Task: estimate the r2SCAN result for beta-silver vanadium trioxide (Cm) (300 K).
Answer: median speed (heat carriers along the best direction) 2.1 km/s and median lifetime (heat carriers along the best direction) 0.33 ps

Q: What does r2SCAN give for Ta2O5 (Cmcm) (at 300 K)?
A: The median speed (heat carriers along the best direction) is 2.5 km/s and the median lifetime (heat carriers along the best direction) is 10 ps.

Task: estimate the r2SCAN+rVV10 result for thulium oxide iodide (TmOI) (P4/nmm) (600 K).
Answer: median speed (heat carriers along the worst direction) 1.2 km/s and median lifetime (heat carriers along the worst direction) 22 ps

Q: What does r2SCAN+rVV10 give for AsSb₂Se₂ (C2/m) (300 K)?
A: The median speed (heat carriers along the worst direction) is 1.1 km/s and the median lifetime (heat carriers along the worst direction) is 23 ps.